According to r²SCAN, orthorhombic Ni3PdCr2P3 [Amm2] has a volume of the conventional unit cell (Z = 2) of 216.7 Å³ and a volume per atom of 12.04 Å³. According to GGA-PBE, CaHgFe4O8 [R3m] has a volume of the conventional unit cell (hexagonal axes, 42 atoms) of 503.1 Å³. At the rev-vdW-DF2 level, trigonal MoZrTeSeS2 [P-3m1] shows a unit cell volume (Z = 2) of 271.6 Å³. According to HSE, tetragonal Au3RhTi4 [I4/mmm] has a cell volume of 254.9 Å³ and a number of formula units Z of 2.